DFT results

Within DFT (r2SCAN), Zn8Cd7GeSe8S8 (P1, #1) is found to have a magnetic moment of 0.00 μB per formula unit. Within r2SCAN+U, V2Li4OF7 (Cm, #8) is found to have a net magnetic moment of 0.00 μB/formula unit. Pb4Rh2Mn (P4/mmm, #123) was studied in vdW-DF2 (remark: not the ground state), where its net magnetic moment equals 0.00 μB per formula unit. Within DFT-PBE, PdMnSbBi (P3m1, #156) is found to have a magnetic moment per formula unit of 0.00 μB. Mn2SiGe (P21, #4) was studied in HSEsol, where its net magnetic moment equals 4.75 μB per formula unit. Mo3NiTe4 (P-1, #2) was studied in r2SCAN+rVV10, where its magnetic moment per formula unit equals 0.00 μB. Within rev-vdW-DF2+SOC, ScPdCoIn (F-43m) (remark: other calculations of this phase find no net moment) is found to have a net magnetic moment of 0.89 μB/formula unit. Within DFT-PBEsol, Co2In (P63/mmc) (remark: another spin order may be lower) is found to have a magnetic moment per formula unit of 2.10 μB. VSr3Br8 (C222, #21) was studied in r2SCAN+U+rVV10, where its total magnetic moment equals 3.0 μB/formula unit. Within r2SCAN+rVV10, Cu5MnSe5 (I-4m2) is found to have a total spin moment per formula unit of 3.95 μB. Within DFT (r2SCAN), V3B4 (Immm) is found to have a magnetic moment of 0.00 μB/formula unit. Within DFT-PBEsol, Ga2RhLa (Cmmm, #65) is found to have a total magnetic moment of 0.00 μB per formula unit. Within DFT (r2SCAN), CoFeTb2C2 (P42/mcm, #132) (remark: 4f moments left out) is found to have a magnetic moment per formula unit of 0.00 μB. Within DFT (r2SCAN), CuRhMg2Sb2 (P-4m2, #115) is found to have a magnetic moment of 0.00 μB/formula unit. Within r2SCAN+U, TlCuO (I4/m) is found to have a net moment of 0.00 μB/formula unit. Cu2NiSnS4 (I-4) was studied in TASK (remark: other calculations of this phase find no net moment), where its magnetic moment equals 1.96 μB per formula unit. AlNiLa2O6 (C2/m, #12) was studied in DFT (r2SCAN), where its magnetic moment equals 1.0 μB/formula unit. Within DFT (r2SCAN), YPb2SbO6 (R3, #146) is found to have a net moment m per formula unit of 0.00 μB. Within r2SCAN+rVV10, Ba4Ag3F11 (Immm) is found to have a total magnetic moment of 0.00 μB per formula unit. Sr3FeTiO7 (I4mm) was studied in r2SCAN+U, where its net magnetic moment equals 4.00 μB per formula unit. Al6CuFe3 (P4/mmm, #123) was studied in DFT (r2SCAN), where its magnetic moment equals 0.00 μB/formula unit. PtLiH2 (P4/mmm, #123) was studied in DFT (r2SCAN), where its total magnetic moment equals 0.00 μB/formula unit. Within HSEsol, Tl2SeCl4 (P4/mmm, #123) is found to have a total spin moment of 0.00 μB per formula unit. Within r2SCAN+rVV10, NbCrF6 (R-3, #148) is found to have a magnetic moment per formula unit of 5.00 μB. Zn4RhTi (F-43m, #216) was studied in DFT (r2SCAN), where its total spin moment equals 1.00 μB per formula unit. SnRhTlBr6 (C2, #5) was studied in vdW-DF-cx, where its net moment m per formula unit equals 0.00 μB. awaruite (Ni3Fe) was studied in revTPSS, where its magnetic moment equals 4.9 μB per formula unit. Within PBE+U, double perovskite Ba2MnMoO6 (Fm-3m) is found to have a total magnetic moment of 0.00 μB per formula unit. Within DFT (r2SCAN), Ga4Li5 (P-3m1, #164) is found to have a total spin moment of 0.00 μB/formula unit. PdAgCs2O4 (Amm2, #38) was studied in DFT (r2SCAN), where its total spin moment equals 1.00 μB/formula unit. Within rVV10, Mn3CoNi4Al8 (I4/mmm) (remark: another spin order may be lower) is found to have a net magnetic moment of 4.84 μB per formula unit. Within r2SCAN+rVV10, BeZnTe2 (R3m, #160) is found to have a total magnetic moment of 0.00 μB per formula unit.